Calculated properties

r²SCAN run on YMg3Pt [P21/m] finished: product of resistivity and electron mean free path along the least favourable axis = 23.2 ×10⁻¹⁶ Ω m²
r2SCAN+rVV10 run on HgNiSe2 [P3], no spin finished: volume per atom = 21.6 A^3/atom
r2SCAN+rVV10 run on Rh(111) deposited on rutile-type OsO2(101) finished: reversible work per unit area to separate the interface into two free surfaces = 2.72 J/m2, metal–substrate work of adhesion W_a (not exceeding 2σ_metal) = 2.72 J/m2, θ_c = 89 °, interfacial separation = 1.70 Å
PBEsol run on rock salt hafnium(III) nitride finished: cell parameter a = 4.502 Å; vs measured: a = 4.54 Å (rock-salt)
r²SCAN run on Li4MoFe8 [I4/m] finished: B_0 = 70 GPa
r2SCAN+U run on Ca15Cu16FeO32 [I4/mmm] finished: volume per atom = 11.6 A^3/atom
r2SCAN+rVV10 run on K2AgBi [Cmcm], calculated at 300 K finished: κ_L along a = 0.79 W m-1 K-1, κ_L along b = 0.69 W m-1 K-1, κ_L,c = 0.85 W m-1 K-1
HSE06 run on Rh4Ti3Te4 [I-42m] finished: calculated E_g (direct) = 1.64 eV
HSE06+SOC run on SrV2F12 [P-4m2], electrons as charge carriers (remark: The electrons are so heavy that they may hop rather than move in bands, which the calculation assumes) finished: thermopower at 300 K for a doping level of 1e+18 cm⁻³ = -734 uV/K, thermopower at 300 K for a doping level of 1e+19 cm⁻³ = -536 uV/K, thermopower at 300 K for a doping level of 1e+20 cm⁻³ = -339 uV/K, thermopower at 300 K for a doping level of 1e+21 cm⁻³ = -154 uV/K
r2SCAN shifted to the HSE06 gap run on LiBa2Fe2N3 [C2/c] finished: calculated E_onset − E_g = 0.13 eV, photon energy at which the direct absorption coefficient reaches 10 μm⁻¹ = 2.02 eV, absorption coefficient at 589 nm from direct transitions = 16 per μm, ideal solar cell efficiency η (thickness L = 0.5 μm, direct absorption) = 27.3 %
r2SCAN+rVV10 run on Cs2ZnP2Se6 [P-1] finished: selenium 4p band centre (filled states only, valence band top at zero) = -1.92 eV
Stillinger-Weber (force field) run on Cd3Hg3S2Se4 [P3m1] (remark: without LO-TO splitting) finished: top zone-centre optical mode = 359 cm-1
r2SCAN+rVV10 run on Pb2(HF2)F3 [Cmcm] finished: fluorine 2p occupation number per atom = 5.6, fluorine 2p band centre (filled states only, valence band top at zero) = -2.96 eV
r²SCAN run on Y2NiCu2 [C2/m] finished: unscreened free-carrier plasma energy ħω_p = 3.37 eV, smallest principal value of unscreened ħω_p = 2.92 eV, first (lowest) plasmon energy = 12.75 eV, −Re(ε)/Im(ε) at a wavelength of 633 nm = 0.40, solar absorptivity of the opaque material = 37 %, daylight transmittance of a 10 nm film = 28 %
r²SCAN run on Co6GeB2 [Immm] finished: formation energy from the elements = -0.09 eV atom⁻¹
r²SCAN run on Nd2MoO6 [I41/acd] finished: average vibrational frequency of the neodymium atoms = 143 cm-1, average vibrational frequency of the molybdenum atoms = 277 cm-1, average vibrational frequency of the oxygen atoms = 425 cm-1
SevenNet-l3i5 (machine-learned potential) run on In4AlN2P3 [R3m] finished: lowest zone-center optical phonon frequency (negative if imaginary) = 40.74 cm-1
r²SCAN run on Mn2Pd9Au [P4/mmm] finished: log-log slope of magnetic moment versus volume = 0.29, modulus of hydrostatic compression = 166 GPa
r2SCAN+rVV10 run on Cs2La2Te3S [P3m1] finished: distance to the convex hull = 21 meV per atom, E_coh = 4.42 eV atom⁻¹, volumetric mass density = 5.01 g/cm³, formation energy with SOC = -1.844 eV atom⁻¹
r2SCAN with HSE06 band edges run on Zn2AlO2N [Cmc21], Al on Zn's site, in equilibrium with the phases into which the crystal would decompose finished: defect formation energy ΔH_D,q (q = +1, E_F = E_V) = -2.03 eV, defect formation energy ΔH_D,q (q = 0, E_F = E_V) = 1.23 eV
r2SCAN+rVV10 with HSE06 band edges run on BaZnSnS4 [Fdd2], point defect V_S, 16b lattice site, (x, y, z) = (0.13, 0.46, 0.88), growth limit where this defect forms most easily (remark: further charges may be stable) finished: defect formation energy ΔH_D,q (q = +2, E_F = E_V) = -0.75 eV, defect formation energy ΔH_D,q (q = +1, E_F = E_V) = 0.15 eV, defect formation energy ΔH_D,q (q = 0, E_F = E_V) = 1.08 eV
r2SCAN+U run on Ba3Mn2O6 [I4/mmm] finished: shear modulus of elasticity = 51.7 GPa, Young's modulus (Y) = 133 GPa, Poisson coefficient = 0.29, volumetric mass density = 6.05 g/cm³, modulus of hydrostatic compression = 104 GPa, universal anisotropy index A^U = 0.58
r²SCAN run on Zr3Co3Ge2As [P-62m] finished: volume per atom = 15.6 A^3/atom
PBEsol run on InGaAsSb [R3m] (remark: without LO-TO splitting) finished: top zone-centre optical mode = 216 cm-1